Calculated properties

r2SCAN run on Ba2 Pt3 (space group No. 64) finished: optical absorption per unit volume of a small spherical particle in water between 400 and 700 nm = 13 μm²/μm³, optical absorption per unit volume of a small spherical particle in water between 700 and 1350 nm = 4.7 μm²/μm³
r2SCAN run on Y2Cu2B2CN (space group P4mm) finished: optical absorption per unit volume of a small spherical particle in water between 400 and 700 nm = 27 μm²/μm³, optical absorption per unit volume of a small spherical particle in water between 700 and 1350 nm = 7.3 μm²/μm³
r2SCAN+U run on Sr2MnFeO6 (space group Fm-3m) finished: optical absorption per unit volume of a small spherical particle in water between 400 and 700 nm = 10 μm²/μm³, optical absorption per unit volume of a small spherical particle in water between 700 and 1350 nm = 24 μm²/μm³
r2SCAN run on Bi1 Ge2 Pd7 (space group No. 139) finished: optical absorption per unit volume of a small spherical particle in water between 400 and 700 nm = 18 μm²/μm³, optical absorption per unit volume of a small spherical particle in water between 700 and 1350 nm = 5.0 μm²/μm³
r2SCAN run on Ag1 In1 Mg2 (space group No. 123) finished: optical absorption per unit volume of a small spherical particle in water between 400 and 700 nm = 8.6 μm²/μm³, optical absorption per unit volume of a small spherical particle in water between 700 and 1350 nm = 1.5 μm²/μm³
r2SCAN run on HfCo5 (space group P6/mmm) finished: optical absorption per unit volume of a small spherical particle in water between 400 and 700 nm = 13 μm²/μm³, optical absorption per unit volume of a small spherical particle in water between 700 and 1350 nm = 4.3 μm²/μm³
r2SCAN run on CaCu2Al2 (space group P4/nmm) finished: optical absorption per unit volume of a small spherical particle in water between 400 and 700 nm = 29 μm²/μm³, optical absorption per unit volume of a small spherical particle in water between 700 and 1350 nm = 3.7 μm²/μm³
r2SCAN run on Y3IrAl3Sn2 (space group P-62m) finished: optical absorption per unit volume of a small spherical particle in water between 400 and 700 nm = 10 μm²/μm³, optical absorption per unit volume of a small spherical particle in water between 700 and 1350 nm = 3.3 μm²/μm³
r2SCAN run on Y2AgZn4Al3 (space group P-4m2) finished: optical absorption per unit volume of a small spherical particle in water between 400 and 700 nm = 16 μm²/μm³, optical absorption per unit volume of a small spherical particle in water between 700 and 1350 nm = 6.3 μm²/μm³
r2SCAN run on Pd8 Ti2 Y1 (space group No. 12) finished: optical absorption per unit volume of a small spherical particle in water between 400 and 700 nm = 11 μm²/μm³, optical absorption per unit volume of a small spherical particle in water between 700 and 1350 nm = 4.8 μm²/μm³
r2SCAN run on Zn2In3Ga4 (space group P-1) finished: optical absorption per unit volume of a small spherical particle in water between 400 and 700 nm = 5.6 μm²/μm³, optical absorption per unit volume of a small spherical particle in water between 700 and 1350 nm = 2.3 μm²/μm³
r2SCAN run on Mg4Ag5Ga2 (space group C2/m) finished: optical absorption per unit volume of a small spherical particle in water between 400 and 700 nm = 11 μm²/μm³, optical absorption per unit volume of a small spherical particle in water between 700 and 1350 nm = 3.3 μm²/μm³
r2SCAN run on V2H (space group C2/m) finished: optical absorption per unit volume of a small spherical particle in water between 400 and 700 nm = 10 μm²/μm³, optical absorption per unit volume of a small spherical particle in water between 700 and 1350 nm = 4.7 μm²/μm³
r2SCAN run on Cr1 Cu1 Ni4 (space group No. 123) finished: optical absorption per unit volume of a small spherical particle in water between 400 and 700 nm = 13 μm²/μm³, optical absorption per unit volume of a small spherical particle in water between 700 and 1350 nm = 3.6 μm²/μm³
r2SCAN run on Ga2 Ir3 Ti1 (space group No. 123) finished: optical absorption per unit volume of a small spherical particle in water between 400 and 700 nm = 12 μm²/μm³, optical absorption per unit volume of a small spherical particle in water between 700 and 1350 nm = 5.8 μm²/μm³
r2SCAN run on B7 Ir1 Y3 (space group No. 63) finished: optical absorption per unit volume of a small spherical particle in water between 400 and 700 nm = 13 μm²/μm³, optical absorption per unit volume of a small spherical particle in water between 700 and 1350 nm = 6.4 μm²/μm³